Simulation summary

CsLiSnS$_2$ (C2/m, no. 12)
functional: r2SCAN+rVV10
nearest-neighbour bond length d(Li–S): 2.40 angstrom
nearest-neighbour bond length d(Sn–S): 2.56 angstrom
nearest-neighbour bond length d(Cs–S): 3.53 angstrom